DFT results

| crystal | symmetry | theory | result |
|---|---|---|---|
| Li2La3CmSb2O12 | #1 | r2SCAN | volume of the unit cell 255.6 Å³; number of atoms in the cell 20 |
| Ge2Si5 | #8 | MACE-MPA-0 (machine-learned potential) | volume of the unit cell (28 atoms) 592.6 Å³ |
| Cu2HgSnTe4 | #121 | MACE-MPA-0 (machine-learned potential) | volume of the unit cell (Z = 2) 500.4 Å³ |
| CuHg2GaTe3S | #8 | r2SCAN | volume of the unit cell 459.7 Å³; number of formula units Z 2; volume per atom 28.73 Å³ |
| LiYSi | #189 | r2SCAN | volume of the unit cell 181.5 Å³; number of formula units Z 3 |
| NbC10F5 | Cmmm | r2SCAN+rVV10 | volume of the unit cell 482.9 Å³; number of atoms in the cell 32; volume per atom 15.09 Å³ |
| PdAu2In4 | #2 | PBEsol | volume of the unit cell 148.7 Å³; number of formula units Z 1 |
| RbScAl4CTeSe5 | Cm | r2SCAN+rVV10 | volume of the unit cell (26 atoms) 616.5 Å³; volume per atom 23.71 Å³ |
| Fr4AuBr3 | #65 | MS0 | volume of the unit cell (Z = 2) 821.8 Å³ |
| ordered MgBr0.5I1.5 | #6 | HSE06+D3 | volume of the unit cell 200.9 Å³; number of atoms in the cell 6; volume per atom 33.49 Å³ |
| TiGeO4 | #65 | MACE-MPA-0 (machine-learned potential) | volume of the unit cell (Z = 2) 122.5 Å³ |
| Ta2CrCu | #123 | PBEsol | volume of the unit cell 58.07 Å³; number of atoms in the cell 4 |
| Mg2SiGeAs4 | I-4 | PET-OMAD-S (machine-learned potential) | volume of the unit cell (16 atoms) 384.1 Å³; volume per atom 24.01 Å³ |
| irarsite (IrAsS) | #198 | PBEsol | volume of the unit cell 192.5 Å³; number of formula units Z 4 |
| YBC | #187 | MACE-MPA-0 (machine-learned potential) | volume of the unit cell 31.49 Å³; number of formula units Z 1 |
| Ti2CrCo | #123 | r2SCAN | volume of the unit cell 55.04 Å³; number of atoms in the cell 4; volume per atom 13.76 Å³ |